crystal	symmetry	case	functional	result
Sr3Ru2O7	Ccce	(010) surface, ending in O over Sr	r²SCAN	outward shift δz of outer O atoms with respect to mid-slab 0.00 Å
(101̄1) Ba₃Ga₂Al₃ surface	#194	terminated by half a layer of Ba, with Ba and Al beneath	r²SCAN	outward shift δz of outer Ba atoms with respect to mid-slab -0.35 Å
(111) rocksalt thorium monoarsenide surface	-	terminated by half a layer of Th, with As beneath	r2SCAN+rVV10	outward shift δz of outer Th atoms with respect to mid-slab -0.38 Å
(001) Ti₂MoC₃ surface	#62	terminated by half a layer of Ti₂C₂, with Mo beneath	r²SCAN	outward shift δz of outer C atoms with respect to mid-slab -0.14 Å; outward shift δz of outer Ti atoms with respect to mid-slab -0.20 Å
(010) TeSeO₄ surface	#9	O-terminated, with TeO₂ beneath	r²SCAN	outward shift δz of outer O atoms with respect to mid-slab 0.37 Å
C11H10Cl2CuIN2S2	P-1	(010) surface, ending in H over S, C and CHS	r2SCAN+rVV10	outward shift δz of outer H atoms with respect to mid-slab -0.09 Å
magnesium silicon phosphide (MgSiP₂)	#33	(100) face, P-terminated, with Mg beneath	r²SCAN	outward shift δz of outer P atoms with respect to mid-slab 0.24 Å
Lu2MoO6	I-42m	(101) surface, ending in LuO over O	r²SCAN	outward shift δz of outer Lu atoms with respect to mid-slab -0.49 Å; outward shift δz of outer O atoms with respect to mid-slab 0.00 Å